Computed values

With r²SCAN, we obtain for L12 Mn3Ge (Pm-3m) a cell volume (Z = 1) of 55.28 Å³. With r2SCAN+U+rVV10, we obtain for BiTiSiO5 (P21/c) a unit cell volume (32 atoms) of 414.1 Å³ and a volume per atom of 12.94 Å³. Calculations on InNaRb2Br4 (P2/m, monoclinic) with r²SCAN yield a conventional cell volume of 291.8 Å³ and a number of formula units Z of 1. With BLYP, we obtain for Re5V3 (P4/mmm, tetragonal) a unit cell volume of 118.8 Å³ and a number of atoms in the cell of 8. Calculations on InScN2 (P3m1) with MACE-MPA-0+D3(BJ) (machine-learned potential) yield a conventional cell volume (4 atoms) of 59.31 Å³. Calculations on SrBaS2O8 (R-3, rhombohedral) with AM05 yield a cell volume (hexagonal axes, 36 atoms) of 529.2 Å³ and a volume per atom of 14.70 Å³. Calculations on Ga5SbP6 (P3m1) with GFN1-xTB (tight binding) yield a unit cell volume of 279.0 Å³ and a number of formula units Z of 1. With LDA, we obtain for Sc4S3 (R-3m, rhombohedral) a unit-cell volume (hexagonal axes) of 373.0 Å³ and a number of formula units Z of 3. Calculations on NaNiO2 (Pmmn) with r2SCAN+rVV10 yield a unit-cell volume (8 atoms) of 77.52 Å³. With r²SCAN, we obtain for OsTa2C3 (P-62m, hexagonal) a cell volume V (6 atoms) of 69.84 Å³. With r²SCAN, we obtain for ordered WSe0.5S1.5 (Pnma, orthorhombic) a unit cell volume of 475.9 Å³ and a number of atoms in the cell of 24. With r²SCAN, we obtain for Pd2CuBaO4 (Ama2, orthorhombic) a cell volume of 417.7 Å³, a number of formula units Z of 4 and a volume per atom of 13.05 Å³.